- SrTiO₃ (space group P2₁/m): HSE06+BSE binding energy of the lowest zero-momentum exciton 1.849 eV, energy of the lowest optically active exciton 4.322 eV, refractive index at 589 nm including excitonic effects 1.948; vs experiment: SrTiO3 (cubic, Pm-3m): refractive index 2.38 (at 656.3 nm)
- C₁₀H₁₀O₄S₂ (space group P1̄), pressurized to 8 GPa: HSE06+BSE binding energy of the lowest zero-momentum exciton 0.797 eV, refractive index at 589 nm including excitonic effects 2.178
- C₄H₁₂F₄O₂S₂Ge₂ (space group P1̄), pressurized to 4.5 GPa: HSE06+BSE binding energy of the lowest zero-momentum exciton 1.061 eV, energy of the lowest optically active exciton 4.413 eV, refractive index at 589 nm including excitonic effects 1.940
- Ag₂TeF₆ (space group P3̄1m): HSE06+BSE binding energy of the lowest zero-momentum exciton 1.203 eV, energy of the lowest optically active exciton 2.747 eV, refractive index at 589 nm including excitonic effects 1.984
- Cs₃TeO₃F₃ (space group R3): HSE06+BSE binding energy of the lowest zero-momentum exciton 2.542 eV, energy of the lowest optically active exciton 3.111 eV
- C₈H₁₀ (space group P2₁/c): HSE06+BSE binding energy of the lowest zero-momentum exciton 2.060 eV, energy of the lowest optically active exciton 4.588 eV, refractive index at 589 nm including excitonic effects 1.778
- RbKH₂S₂O₆ (space group P1), +3% strain along the [001] axis, no transverse cell relaxation: HSE06+BSE binding energy of the lowest zero-momentum exciton 2.318 eV, energy of the lowest optically active exciton 4.304 eV, refractive index at 589 nm including excitonic effects 1.671
- Sr₂Ti₃O₈ (space group C2/m): G0W0+BSE binding energy of the lowest zero-momentum exciton 0.998 eV, energy of the lowest optically active exciton 4.072 eV, refractive index at 589 nm including excitonic effects 2.134
- zinc-blende BeS, [001] axis strained uniaxially by -2%: HSE06+BSE (remark: doubtful: the k-points may have missed a band edge, or a crossing of bands) binding energy of the lowest zero-momentum exciton 0.365 eV